Computed values

[DFT-PBEsol] CrMnSb2O8 in Cmmm, shear strain of +0.75% between the [010] and [100] directions: density of states within about 0.4 eV of the Fermi energy = 0.248 states/eV per atom, spin polarization near E_F = 58.76 %, largest local spin magnetic moment μ_spin = 3.047 μ_B, E(ε) − E(0) = 0.078 meV per atom, shear stress σ_s = 0.299 GPa
[DFT (LDA)] theta-Al2Cu in I4/mcm: density of states within about 0.4 eV of the Fermi energy = 0.341 states/eV per atom
[rev-vdW-DF2+SOC] MnIr3O8 in R-3m, uniaxial [11-20] strain of +2%, laterally clamped: density of states within about 0.4 eV of the Fermi energy = 0.587 states/eV per atom, largest local spin magnetic moment μ_spin = 2.853 μ_B, maximum magnitude of the site-projected orbital moment = 0.050 μ_B
[DFT-PBEsol] ZrFe4Si2 in P42/mnm: density of states within about 0.4 eV of the Fermi energy = 0.936 states/eV per atom, spin polarization near E_F = -2.91 %, Hill shear modulus = 104.0 GPa, VRH Young's modulus = 269.5 GPa, elastic modulus C11 = 306.2 GPa, elastic modulus C12 = 189.8 GPa